## chromium arsenide (CrAs) (Pnma)
revTPSS results
unit cell volume (Z = 4): 121.1 Å³

## Ba2SrCaCd (P4/mmm)
r²SCAN+SOC results
conventional cell volume: 278.1 Å³
number of formula units Z: 1

## Sc4Ge4NO2F27 (P1)
r²SCAN+rVV10 results
unit cell volume: 556.3 Å³
number of formula units Z: 1

## Cd2PbS3 (P3m1)
N12 results
unit-cell volume: 332.9 Å³
number of formula units Z: 2

## Ag14Pt8F (R-3m)
r²SCAN results
unit cell volume (hexagonal axes, Z = 3): 1101 Å³

## GaBi7Ag8K8Cl40 (P-1)
HSEsol results
volume of the conventional unit cell: 1935 Å³
number of formula units Z: 1
volume per atom: 30.24 Å³

## Ti3Sb (Pm-3n)
HISS results
unit cell volume: 138.6 Å³
number of formula units Z: 2
volume per atom: 17.32 Å³

## Ni3CoGeSi3 (Pm)
GFN1-xTB (tight binding) results
remark: doubtful: it relaxed to a cell whose proportions differ from the given one's by over 8%
cell volume V: 105.7 Å³
number of formula units Z: 1

## CdSb2O6 (P-31m)
GGA-PBEsol results
volume of the conventional unit cell: 116.3 Å³
number of atoms in the cell: 9

## Mn4MgS5 (R-3m)
r²SCAN results
cell volume (hexagonal axes, Z = 3): 521.1 Å³
volume per atom: 17.37 Å³

## CrB-type calcium monosilicide
PET-OMat-S (machine-learned potential) results
unit cell volume (8 atoms): 190.3 Å³
volume per atom: 23.79 Å³

## ordered In0.75Ga0.25N (R-3m)
r²SCAN results
unit cell volume (hexagonal axes): 284.5 Å³
number of atoms in the cell: 24
volume per atom: 11.86 Å³

## zinc-blende BeSe (F-43m)
GFN1-xTB (tight binding) results
unit cell volume (8 atoms): 136.1 Å³

## Ta2Cu3Tl3S8 (C2)
r²SCAN+rVV10 results
unit cell volume (32 atoms): 762.9 Å³

## Mn2Cr2C (P4/mmm)
GGA-PBE results
cell volume V: 52.59 Å³
number of formula units Z: 1
volume per atom: 10.52 Å³

## ZnAuPdNb (P4mm)
r²SCAN results
volume of the unit cell (Z = 1): 62.88 Å³
volume per atom: 15.72 Å³

## ordered Mg0.2Zn0.8S0.2Se0.8 (R3m)
r²SCAN results
cell volume V (hexagonal axes): 681.4 Å³
number of atoms in the cell: 30

## ordered Mg2Zn0.5Cd0.5As2 (Cm)
r²SCAN results
unit cell volume (20 atoms): 416.0 Å³

## SnHf4S7Se3 (P3m1)
rev-vdW-DF2 results
unit cell volume (Z = 1): 346.6 Å³

## HfBaSe3 (P63cm)
r²SCANh results
cell volume V: 870.3 Å³
number of formula units Z: 6

## LiSr4CuSe2F6 (P-4m2)
r²SCAN results
volume of the conventional unit cell: 244.7 Å³
number of formula units Z: 1
volume per atom: 17.48 Å³

## NiPtBa4 (C2/m)
PET-OMat-S (machine-learned potential) results
cell volume: 542.2 Å³
number of formula units Z: 2

## YTlS2 (R-3m)
vdW-DF-C09 results
unit cell volume (hexagonal axes): 303.2 Å³
number of formula units Z: 3

## CrLi2Br5 (Cm)
MACE-MPA-0 (machine-learned potential) results
unit cell volume (Z = 2): 465.4 Å³
volume per atom: 29.09 Å³

## NiPt2Fe (P4/mmm)
GGA-PBEsol results
volume of the unit cell: 52.81 Å³
number of atoms in the cell: 4
volume per atom: 13.20 Å³

## IrAgSn4 (P4/mmm)
PET-OMat-S (machine-learned potential) results
unit cell volume (Z = 1): 144.6 Å³
volume per atom: 24.10 Å³

## Sn3ZrS7Te (P3m1)
r²SCAN+rVV10 results
cell volume V: 290.2 Å³
number of atoms in the cell: 12

## Ti6MnP2 (P-62m)
GGA-PBEsol results
conventional cell volume: 129.0 Å³
number of formula units Z: 1

## NiAlRu2 (Pmm2)
MACE-MPA-0 (machine-learned potential) results
unit cell volume: 53.14 Å³
number of formula units Z: 1

## MgIrIn2 (Fm-3m)
r²SCAN results
volume of the unit cell (Z = 4): 289.9 Å³

## NbRhSb (F-43m)
GGA-PBEsol results
volume of the conventional unit cell: 231.9 Å³
number of formula units Z: 4

## magnesium dititanate (MgTi2O5) (Cmc21)
rigid-ion Morse (force field) results
remark: doubtful: it relaxed to a cell whose proportions differ from the given one's by over 8%
volume of the unit cell (Z = 4): 380.0 Å³
volume per atom: 11.87 Å³